First-principles data

DFT (r2SCAN) run on CsO₂Sb [C2/c, monoclinic] finished: Cv(50 K) = 35.2 J/(mol K), Cv(100 K) = 53.6 J/(mol K), Cv(200 K) = 74.4 J/(mol K), Cv(298 K) = 84.8 J/(mol K), Cv(600 K) = 95.2 J/(mol K), Cv(1000 K) = 98.0 J/(mol K)
DFT (r2SCAN) run on Mn₆Mo₂P₃ [Pmmn, orthorhombic] finished: energy above the convex hull = 33 meV/atom, energy of cohesion = 4.13 eV/atom, density of states at the Fermi energy = 0.58 per eV per atom, band value of the electronic specific heat coefficient = 15.0 mJ/(mol K²), density ρ = 7.27 g/cm³
DFT (r2SCAN) run on In₅RuSc₆ [Cmmm, orthorhombic] finished: energy above the convex hull = 50 meV/atom, energy of cohesion = 4.08 eV/atom, density of states at the Fermi energy = 0.43 per eV per atom, band value of the electronic specific heat coefficient = 12.2 mJ/(mol K²), density ρ = 6.18 g/cm³
DFT (r2SCAN) run on Ba₂O₆SrU [P2₁/c, monoclinic] finished: Cv(50 K) = 61 J/(mol K), Cv(100 K) = 122 J/(mol K), Cv(200 K) = 187 J/(mol K), Cv(298 K) = 214 J/(mol K), Cv(600 K) = 239 J/(mol K), Cv(1000 K) = 246 J/(mol K)